PET-MAD-S 1.6 (machine-learned potential) gives Hf2MoWO10 (Pm) a cell volume V of 180.9 Å³ and a number of formula units Z of 1. PET-OMat-S (machine-learned potential) predicts that PtLa2Te (R-3m) has a conventional cell volume (hexagonal axes, Z = 3) of 376.3 Å³. r2SCAN gives GaLaCa3Sb4 (Cc) a unit cell volume (Z = 16) of 4529 Å³. r2SCAN predicts that CrCs2H5 (P4/mmm) has a unit cell volume (8 atoms) of 167.0 Å³. PBE gives MnPbSe2 (I41/amd) a conventional cell volume of 787.0 Å³ and a number of atoms in the cell of 32. LDA predicts that NbK2F4 (I4/mmm) has a volume of the conventional unit cell of 224.1 Å³ and a number of formula units Z of 2. PBEsol gives Sc8P4SeS3 (Fmm2) a unit cell volume (64 atoms) of 1148 Å³. r2SCAN gives anti-La2O3-type trimagnesium dinitride a unit cell volume (5 atoms) of 57.20 Å³ and a volume per atom of 11.44 Å³. r2SCAN predicts that Ru4ZrHfSi2 (P4/mmm) has a unit cell volume (8 atoms) of 117.0 Å³. r2SCAN+rVV10 predicts that Zn3Ag2SiAs4 (I-42m) has a unit cell volume (Z = 2) of 405.0 Å³. PBEsol predicts that Hg2SSe (R-3m) has a cell volume (hexagonal axes) of 258.8 Å³ and a number of formula units Z of 3. r2SCAN gives TiAu2 (P4/nmm) a volume of the conventional unit cell (6 atoms) of 102.7 Å³. PBEsol gives In2Pd3S2 (R-3m) a cell volume (hexagonal axes) of 385.6 Å³, a number of formula units Z of 3 and a volume per atom of 18.36 Å³. r2SCAN+rVV10 gives GaCsC7Sb2 (C2/m) a cell volume V of 839.1 Å³ and a number of atoms in the cell of 44. r2SCAN+D3(BJ) predicts that C4H8N3O4As (P1) has a unit cell volume of 192.0 Å³ and a number of formula units Z of 1. r2SCAN predicts that Ti5Si2Te (I4/mcm) has a unit cell volume (Z = 4) of 521.6 Å³ and a volume per atom of 16.30 Å³.